Formula, Symmetry, System, Method, Remark, Defect formation enthalpy ΔHf [eV]
Hf1 S10 Ti4, P-3m1, "neutral missing S atom (site 5 of 5), 45-atom cell, from the pure elements", SOGGA, doubtful: it includes the strain energy of another functional's geometry, 3.66
La1 N3 Ta1 Zr1, P21/m, "neutral La antisite on the Zr site, 24-atom cell, from the pure elements", DFT-HSE06, doubtful: it includes the strain energy of another functional's geometry, 1.97